crystal & space group & theory & remark & result \\
\hline
Ba1 Cl6 Te1 & No. 176 & r2SCAN+rVV10 & - & volume of the unit cell (Z = 2) 495.0 Å³ \\
Ga1 Li1 Ni1 Zn1 & No. 216 & DFT-r2SCAN & - & unit cell volume (16 atoms) 196.6 Å³ \\
K1 Li1 S2 Zn1 & No. 119 & DFT (LDA) & - & conventional cell volume (Z = 2) 188.9 Å³ \\
B4 Mn3 & No. 71 & DFT-PBEsol & - & volume of the conventional unit cell 107.9 Å³; number of atoms in the cell 14 \\
O1 Sc1 Zn1 Zr2 & No. 123 & DFT-r2SCAN & - & unit cell volume 84.40 Å³; number of atoms in the cell 5 \\
calcite-type aluminium orthoborate & No. 167 & DFT-r2SCAN & - & unit-cell volume (hexagonal axes, Z = 6) 237.3 Å³; volume per atom 7.910 Å³ \\
Be1 Hf6 N4 & No. 63 & DFT-r2SCAN & - & conventional cell volume 581.7 Å³; number of atoms in the cell 44 \\
KPbMnBr6 & P-31c & r2SCAN+U+rVV10 & - & volume of the conventional unit cell (18 atoms) 611.3 Å³; volume per atom 33.96 Å³ \\
Mg2BN2Br & C2/c & DFT-r2SCAN & - & unit cell volume (Z = 4) 370.6 Å³ \\
H2 Hf1 O6 P2 & No. 164 & DFT-r2SCAN & - & volume of the conventional unit cell (11 atoms) 143.1 Å³ \\
Ti2CN & Cm & GFN1-xTB (tight binding) & - & unit-cell volume (24 atoms) 228.5 Å³ \\
PuSn2 & Cmmm & DFT-HSE06 & doubtful: it relaxed to a cell whose proportions differ from the given one's by over 8% & cell volume (6 atoms) 163.1 Å³; volume per atom 27.19 Å³ \\
Co2 Ir12 Ni1 & No. 87 & DFT-PBEsol & - & cell volume (Z = 2) 402.2 Å³ \\
Ge1 Mn1 Zn1 & No. 129 & SevenNet-0 (machine-learned potential) & not the ground state & unit cell volume 90.81 Å³; number of atoms in the cell 6 \\
N4 W2 Zr1 & No. 60 & DFT-r2SCAN & - & unit cell volume (Z = 4) 318.1 Å³; volume per atom 11.36 Å³ \\
Na2 Pd3 Se4 & No. 70 & RPBE & - & volume of the unit cell 1797 Å³; number of atoms in the cell 72 \\
Al3 Au1 Si2 Y3 & No. 189 & MS-PBEl & - & volume of the conventional unit cell (Z = 1) 178.5 Å³; volume per atom 19.84 Å³ \\
ordered Sr$_{1.5}$Ca$_{1.5}$Hg$_{2}$ & No. 38 & DFT-PBEsol & - & cell volume V (20 atoms) 645.0 Å³; volume per atom 32.25 Å³ \\
B2 LuPd & - & DFT (LDA) & - & cell volume V (Z = 1) 37.54 Å³ \\
As1 Co1 Ni1 & No. 63 & DFT-r2SCAN & - & conventional cell volume (Z = 4) 145.9 Å³ \\
C2 Cl1 F1 La2 N4 & No. 6 & r2SCAN+SOC & - & volume of the conventional unit cell 153.2 Å³; number of atoms in the cell 10; volume per atom 15.32 Å³ \\
Pt6 Si1 Y2 & No. 12 & DFT-PBEsol & - & unit cell volume 311.5 Å³; number of atoms in the cell 18 \\
Gd1 Pb1 Zn1 & No. 194 & SevenNet-l3i5 (machine-learned potential) & doubtful: it relaxed to a cell whose proportions differ from the given one's by over 8% & unit-cell volume 150.5 Å³; number of atoms in the cell 6 \\
In1 N2 Sc1 & No. 59 & PET-MAD-S 1.6 (machine-learned potential) & - & unit-cell volume 95.43 Å³; number of formula units Z 2 \\